With r2SCAN meta-GGA, we obtain for Cs2CaS2 [Ibam] a lowest zone-center optical phonon frequency (negative if imaginary) of 27.88 cm^-1, an average high-frequency dielectric constant of 3.305 and an orientationally averaged refractive index in the long-wavelength limit of 1.818.

Calculations on the (S_O–S_O) defect complex in monoclinic hafnium dioxide with HSE06 hybrid DFT (remark: a level of S_O–S_O may be missing) yield a metastable (1+/2+) level relative to the valence band maximum of 2.66 eV, a metastable (1+/2+) level's depth below the conduction band minimum of 3.03 eV, a metastable (0/1+) level relative to the valence band maximum of 2.26 eV and a metastable (0/1+) level's depth below the conduction band minimum of 3.43 eV.

Calculations on Cu3Al7O12 [P-31m] with r2SCAN meta-GGA (remark: no self-trapped carrier was found) yield a self-trapping energy for holes of 0.00 eV.

Calculations on BaAuO2 [C2/m] with DFT (PBEsol) yield a calculated E_g of 1.2 eV.